Simulation summary

r²SCAN+rVV10 gives C16H12BrMnN2O3S (P-1, No. 2) a magnetization M of 0.0 μB per atom.